Calculated properties

Crystal & Symmetry & Functional & Result \\
\hline
VO$_5$P & #5 & r2SCAN+rVV10 & unit cell volume (14 atoms) 152.9 Å³; volume per atom 10.92 Å³ \\
Ti$_4$CO$_2$ & #164 & r2SCAN+rVV10 & volume of the conventional unit cell (Z = 9) 683.5 Å³ \\
Co$_5$La & #65 & r2SCAN & unit cell volume (12 atoms) 177.0 Å³; volume per atom 14.75 Å³ \\
Ga$_2$Ta$_2$ZrC$_2$ & #194 & r2SCAN & unit cell volume 209.0 Å³; number of formula units Z 2; volume per atom 14.93 Å³ \\
NiAl & C2/m & EAM (force field) & cell volume V 147.0 Å³; number of formula units Z 6; volume per atom 12.25 Å³ \\
CsIO$_3$ & #160 & r2SCAN & volume of the unit cell (hexagonal axes, Z = 3) 309.2 Å³ \\
rhombohedral CrBr$_3$ & - & LDA & conventional cell volume (hexagonal axes) 593.6 Å³; number of atoms in the cell 24 \\
TaTiP & #62 & PBE & unit-cell volume (Z = 4) 186.5 Å³ \\
Hf3Ta5N8 & Pmm2 & PBEsol & unit cell volume 172.2 Å³; number of formula units Z 1 \\
DyAuSn & P63mc & r2SCAN & conventional cell volume (Z = 2) 140.2 Å³ \\
InKO$_2$ & #164 & MS2 & unit cell volume 58.92 Å³; number of atoms in the cell 4 \\
LuRu & Pm-3m & r2SCAN & volume of the unit cell (2 atoms) 36.34 Å³ \\
SnLi$_2$F$_6$ & #162 & HSE06 & conventional cell volume (9 atoms) 97.75 Å³ \\
CeTe$_2$S & #63 & r2SCAN+rVV10 & unit cell volume (Z = 4) 450.1 Å³ \\
LiMoO3(OH)·H2O & P21 & r2SCAN+rVV10 & cell volume 185.0 Å³; number of formula units Z 2 \\
MgAl2Te4 & R-3m & r2SCAN+rVV10 & conventional cell volume (hexagonal axes, 21 atoms) 649.7 Å³ \\